Compound & Space group & Functional & Result \\
\hline
ordered Ge0.5Si0.5O2 & P3121 & r²SCAN & unit-cell volume (18 atoms) 235.1 Å³; volume per atom 13.06 Å³ \\
β-quartz silicon dioxide & - & GGA-PBEsol & unit-cell volume 126.2 Å³; number of atoms in the cell 9; volume per atom 14.02 Å³ \\